Computed values

1. cubic perovskite PbCsF3: r2SCAN B/G 2.55, longitudinal sound velocity v_L 3.46 km s⁻¹, speed of sound (transverse waves) 1.75 km s⁻¹, average acoustic velocity 1.97 km s⁻¹, characteristic Debye temperature Θ 207 K, κ_ph,min 0.49 W m⁻¹ K⁻¹
2. Ga2Zn2Ni3 (R-3m): r2SCAN (remark: metallic, and in good metals electrons carry most of the heat) B/G 2.15, longitudinal sound velocity v_L 5.31 km s⁻¹, speed of sound (transverse waves) 2.84 km s⁻¹, average acoustic velocity 3.17 km s⁻¹, characteristic Debye temperature Θ 404 K, κ_ph,min 1.1 W m⁻¹ K⁻¹
3. Na2SnTeO6 (P21/c): r2SCAN B/G 1.48, longitudinal sound velocity v_L 6.92 km s⁻¹, speed of sound (transverse waves) 4.13 km s⁻¹, average acoustic velocity 4.57 km s⁻¹, characteristic Debye temperature Θ 604 K, κ_ph,min 1.7 W m⁻¹ K⁻¹
4. Zn3V2O8 (Cmce): r2SCAN B/G 2.50, longitudinal sound velocity v_L 6.39 km s⁻¹, speed of sound (transverse waves) 3.26 km s⁻¹, average acoustic velocity 3.65 km s⁻¹, characteristic Debye temperature Θ 488 K, κ_ph,min 1.4 W m⁻¹ K⁻¹